PET-MAD, harmonic, on a structure that the potential relaxed and DFT didn't run on Mg3Sb2As4 (Cm) finished: edge ratio ν_high/ν_low of the lowest-lying vibrational band gap predicted by an ML potential (1 for a gapless spectrum) = 1, ZPE (MLIP) = 29.9 meV/atom, S_vib (298 K, MLIP) = 319.5 J/(mol K)
r2SCAN meta-GGA run on Ga4Ge2Y3 (No. 189) finished: E_above_hull = 99 meV/atom, cohesive energy per atom = 4.15 eV per atom, N(EF) = 0.38 per eV per atom, γ_band = 8.01 mJ/(mol K²), ρ = 6.28 g/cm³
r2SCAN meta-GGA run on GaPtSi (No. 129) finished: E_above_hull = 0.0 meV/atom, cohesive energy per atom = 4.97 eV per atom, N(EF) = 0.33 per eV per atom, γ_band = 2.31 mJ/(mol K²), ρ = 9.75 g/cm³, formation energy E_f calculated with spin–orbit coupling (SOC) = -0.568 eV per atom
PBEsol+DMFT run on Ag2CoNi3 (No. 10), using the CoNi3Cu2 cell parameters finished: electronic specific heat coefficient Cel/T = 86.58 mJ/(mol K²)
r2SCAN meta-GGA run on Ag2SY6 (No. 14) finished: E_above_hull = 29 meV/atom, cohesive energy per atom = 4.34 eV per atom, N(EF) = 0.80 per eV per atom, γ_band = 17.01 mJ/(mol K²), ρ = 5.22 g/cm³
r2SCAN meta-GGA run on CW2 (No. 60) finished: phonon entropy at 50 K = 6.6 J/(mol K), phonon entropy at 100 K = 25.2 J/(mol K), phonon entropy at 200 K = 55.2 J/(mol K), phonon entropy at 298 K = 77.1 J/(mol K), phonon entropy at 600 K = 122.4 J/(mol K), phonon entropy at 1000 K = 159.0 J/(mol K) [measured: CW2 (phase not stated): standard entropy = 19.113 cal/(mol K) (298 K)]
PBEsol+DMFT run on MgNbO3 (No. 63) finished: electronic specific heat coefficient Cel/T = 2.685 mJ/(mol K²)
PBEsol+DMFT run on Cu2LaLuO5 (No. 8), +3.6% strain applied along the [010] axis finished: electronic specific heat coefficient Cel/T = 10.854 mJ/(mol K²)
PBEsol+DMFT run on NbWC2 (Pmm2), 3 + 3 superlattice finished: electronic specific heat coefficient Cel/T = 7.452 mJ/(mol K²)
r2SCAN meta-GGA run on Fe4NbTa (No. 216) finished: E_above_hull = 6 meV/atom, cohesive energy per atom = 5.56 eV per atom, N(EF) = 1.04 per eV per atom, γ_band = 14.76 mJ/(mol K²), ρ = 10.17 g/cm³, formation energy E_f calculated with spin–orbit coupling (SOC) = -0.053 eV per atom
r2SCAN meta-GGA run on Sc6RuIn3 (P21/m) finished: E_above_hull = 53 meV/atom, cohesive energy per atom = 4.26 eV per atom, N(EF) = 0.51 per eV per atom, γ_band = 12.1 mJ/(mol K²), ρ = 5.51 g/cm³
r2SCAN meta-GGA run on Bi12NiO20 (No. 197) finished: E_above_hull = 27 meV/atom, cohesive energy per atom = 3.92 eV per atom, N(EF) = 0.06 per eV per atom, γ_band = 5.0 mJ/(mol K²), ρ = 9.09 g/cm³, formation energy E_f calculated with spin–orbit coupling (SOC) = -1.070 eV per atom